DFT results

compound & space group & method & result \\
\hline
Y12Ni6P & Im-3 & r2SCAN & yttrium electric field gradient (V$_{zz}$) -5.72 ×10²¹ V/m²; η of the EFG at Y 0.70; nickel electric field gradient (V$_{zz}$) 7.24 ×10²¹ V/m²; η of the EFG at Ni 0.95; magnitude of e²qQ/h at the Ni site 28.3 MHz; highest NQR transition frequency for Ni 16.1 MHz \\
triclinic NaPdH$_{2}$F$_{8}$ & P$\bar{1}$, no. 2 & r²SCAN+rVV10 & sodium electric field gradient (V$_{zz}$) 0.97 ×10²¹ V/m²; η of the EFG at Na 0.79; magnitude of e²qQ/h at the Na site 2.44 MHz; highest NQR transition frequency for Na 1.34 MHz; hydrogen electric field gradient (V$_{zz}$) 3.69 ×10²¹ V/m²; η of the EFG at H 0.01 \\
orthorhombic RaPb$_{2}$Se$_{3}$ & Immm, no. 71 & r²SCAN+rVV10 & radium electric field gradient (V$_{zz}$) -16.6 ×10²¹ V/m²; η of the EFG at Ra 0.83; lead electric field gradient (V$_{zz}$) 9.42 ×10²¹ V/m²; η of the EFG at Pb 0.06 \\
orthorhombic KRaPS$_{4}$ & Pnma, no. 62 & r²SCAN+rVV10 & potassium electric field gradient (V$_{zz}$) 1.33 ×10²¹ V/m²; η of the EFG at K 0.79; magnitude of e²qQ/h at the K site 1.93 MHz; highest NQR transition frequency for K 1.06 MHz; radium electric field gradient (V$_{zz}$) -12.1 ×10²¹ V/m²; η of the EFG at Ra 0.14 \\
Sr2PdCu & P21/m & r2SCAN & palladium electric field gradient (V$_{zz}$) 5.24 ×10²¹ V/m²; η of the EFG at Pd 0.41; magnitude of e²qQ/h at the Pd site 83.6 MHz; highest NQR transition frequency for Pd 24.3 MHz; copper electric field gradient (V$_{zz}$) 4.17 ×10²¹ V/m²; η of the EFG at Cu 0.77 \\
tetragonal Ti$_{4}$TaRh$_{5}$ & P4/mmm, no. 123 & r2SCAN & tantalum electric field gradient (V$_{zz}$) -3.72 ×10²¹ V/m²; η of the EFG at Ta 0.00; magnitude of e²qQ/h at the Ta site 285 MHz; highest NQR transition frequency for Ta 61.0 MHz \\
Hf3Zr3CrBi2 & P-62m & r2SCAN & bismuth electric field gradient (V$_{zz}$) 1.11 ×10²¹ V/m²; η of the EFG at Bi 0.00; magnitude of e²qQ/h at the Bi site 11.3 MHz; highest NQR transition frequency for Bi 1.89 MHz \\
YPd4Sn3 & Pm & r2SCAN & yttrium electric field gradient (V$_{zz}$) -5.03 ×10²¹ V/m²; η of the EFG at Y 0.95 \\
Na6FeF8 & Immm & r²SCAN+U & iron electric field gradient (V$_{zz}$) 20.6 ×10²¹ V/m²; η of the EFG at Fe 0.08 \\
PtAl6Si2 & P-62m & r2SCAN & silicon electric field gradient (V$_{zz}$) 1.44 ×10²¹ V/m²; η of the EFG at Si 0.00 \\
tetragonal TiCu$_{3}$Zn$_{4}$ & P4/mmm, no. 123 & r2SCAN & titanium electric field gradient (V$_{zz}$) 0.81 ×10²¹ V/m²; η of the EFG at Ti 0.00; magnitude of e²qQ/h at the Ti site 4.83 MHz; highest NQR transition frequency for Ti 1.03 MHz; zinc electric field gradient (V$_{zz}$) 1.95 ×10²¹ V/m²; η of the EFG at Zn 0.26 \\
orthorhombic K$_{2}$AgZnCl$_{5}$ & Cmc2$_{1}$, no. 36 & r²SCAN+rVV10 & silver electric field gradient (V$_{zz}$) 3.99 ×10²¹ V/m²; η of the EFG at Ag 0.06; zinc electric field gradient (V$_{zz}$) -1.64 ×10²¹ V/m²; η of the EFG at Zn 0.02; magnitude of e²qQ/h at the Zn site 4.85 MHz; highest NQR transition frequency for Zn 1.45 MHz \\